{"formula": "ZnGeAs2", "sg": "P-4m2", "xc": "DFT-r2SCAN", "field gradient's asymmetry (As)": 0.64, "quadrupole coupling size (As) [MHz]": 162, "highest NQR line (As) [MHz]": 86.4}
{"formula": "CrTeI", "sg": "P3m1", "xc": "r²SCAN+rVV10 fit to orders", "magnon bandwidth by the fit to orders [meV]": 135, "Curie-Weiss temperature by the fit to orders [K]": 518, "mean-field Curie temperature by the fit to orders [K]": 518}